Calculated properties

1. Na2Se5 in C2/m, +2.25% shear, axes [001] and [010]: DFT-HSE06 onset energy of strong light absorption (abs. coeff. 10/μm) 2.011 eV, reflectance R at λ = 589 nm 34.95 %, index of refraction at 589 nm 3.796, optical extinction coefficient at a wavelength of 589 nm 0.584, index of refraction at 193 nm 1.461, optical extinction coefficient at a wavelength of 193 nm 1.481
2. Ca2NdFeO6 in Pc: DFT-r2SCAN crystal density 5.09 g/cm^3, ΔE vs. competing phases 1 meV/atom